Within GFN1-xTB (tight binding), rhombohedral C2GeSi (space group R3m) is found to have a unit cell volume (hexagonal axes) of 141.4 Å³ and a number of formula units Z of 3.
rhombohedral Hf2ZrN2 (space group R3m) was studied in DFT-PBEsol, where its unit cell volume (hexagonal axes) equals 207.6 Å³ and its number of formula units Z equals 3.
Within DFT-PBEsol, tetragonal ordered In0.5Al0.5P (space group P-4m2) is found to have a unit cell volume (4 atoms) of 91.00 Å³ and a volume per atom of 22.75 Å³.
Li10Fe9O19 (space group P-1) was studied in r²SCAN+U, where its unit cell volume (38 atoms) equals 340.9 Å³.
Within DFT-r2SCAN, triclinic BaAlGaO4 (space group P1) is found to have a unit cell volume of 215.6 Å³ and a number of formula units Z of 2.
monoclinic Ag10Ru(PO4)4F (space group C2) was studied in DFT-r2SCAN, where its unit cell volume (Z = 2) equals 876.8 Å³.
Within PET-MAD-S 1.6 (machine-learned potential), V4Ga2CN (space group P-3m1) is found to have a unit cell volume of 92.79 Å³, a number of formula units Z of 1 and a volume per atom of 11.60 Å³.
Within DFT-r2SCAN, orthorhombic YbNiSn (space group Pnma) is found to have a unit cell volume of 240.4 Å³ and a number of atoms in the cell of 12.